Within DFT-HSE06, the iron silicide FeSi2 in Cmce is found to have a unit cell volume (Z = 16) of 578.1 Å³. Within DFT-HSE06, Sn2GeTe4 in C2/m is found to have a unit cell volume of 435.2 Å³, a number of atoms in the cell of 14 and a volume per atom of 31.09 Å³. Within TPSS, Ta4Co3 in P6/mmm is found to have a unit cell volume (7 atoms) of 100.7 Å³. Ti2V2C3N in R-3m was studied in DFT-r2SCAN, where its unit cell volume (hexagonal axes, Z = 3) equals 224.0 Å³ and its volume per atom equals 9.331 Å³. CsSc3Th2Se6 in R-3m was studied in DFT-r2SCAN, where its unit cell volume (hexagonal axes, Z = 3) equals 907.9 Å³. Within DFT-r2SCAN, Li4AsCl in I4_1/a is found to have a unit cell volume of 454.8 Å³, a number of formula units Z of 4 and a volume per atom of 18.95 Å³. Mg3ZnO4 in R-3m was studied in DFT-PBE, where its unit cell volume (hexagonal axes, 24 atoms) equals 233.7 Å³ and its volume per atom equals 9.736 Å³. In2GaBN4 in P3m1 was studied in GFN1-xTB (tight binding), where its unit cell volume (8 atoms) equals 105.0 Å³ and its volume per atom equals 13.13 Å³. Within DFT-r2SCAN, the Nb-Ir compound Nb3Ir in Pm-3n is found to have a unit cell volume (8 atoms) of 136.6 Å³. Within SevenNet-0 (machine-learned potential), CrZrTaC3 in Imm2 is found to have a unit cell volume of 134.4 Å³ and a number of atoms in the cell of 12. the Nb-Fe-Ru compound Nb9FeRu2 in C2/m was studied in DFT-HSE06, where its unit cell volume equals 390.7 Å³ and its number of formula units Z equals 2. Within optB88-vdW, Nb2BTe2 in P-3m1 is found to have a unit cell volume (5 atoms) of 104.1 Å³. Within DFT-r2SCAN, the Ba-Ru-Zn compound BaRuZn3 in Pm-3m is found to have a unit cell volume (Z = 1) of 115.2 Å³. Within DFT-HSE06, the strontium tin nitride SrSnN2 in R-3m is found to have a unit cell volume (hexagonal axes) of 170.9 Å³, a number of formula units Z of 3 and a volume per atom of 14.24 Å³. Sr2MgO2(SO4) in Pca2_1 was studied in DFT-r2SCAN, where its unit cell volume (40 atoms) equals 583.6 Å³. LaB2O4Cl in P-1 was studied in AM05, where its unit cell volume equals 215.1 Å³ and its number of atoms in the cell equals 16.